DFT results

## orthorhombic Ta3C2 [Fddd], dilute Cu solute
r²SCAN results
solution energy of Cu: 2.44 eV
ΔH_sol(Cu) at saturation: 2.44 eV
ΔV per Cu atom: -1.1 Å³
enthalpy of solution at saturation relative to that from the pure element: 0.00 eV

## rhombohedral ZrVC2 [R-3m], dilute Cu solute
r²SCAN results
solution energy of Cu: 1.29 eV
ΔH_sol(Cu) at saturation: 1.29 eV
ΔV per Cu atom: 10.8 Å³
enthalpy of solution at saturation relative to that from the pure element: 0.00 eV

## orthorhombic Mo2C [Pbcn], dilute Cu solute
r²SCAN results
solution energy of Cu: 1.55 eV
ΔH_sol(Cu) at saturation: 1.55 eV
ΔV per Cu atom: -1.9 Å³
enthalpy of solution at saturation relative to that from the pure element: 0.00 eV

## cubic Sc2Ti6N7 [P4332], dilute Cu solute
r²SCAN results
solution energy of Cu: 3.28 eV
ΔH_sol(Cu) at saturation: 3.35 eV
ΔV per Cu atom: 10.8 Å³
enthalpy of solution at saturation relative to that from the pure element: 0.07 eV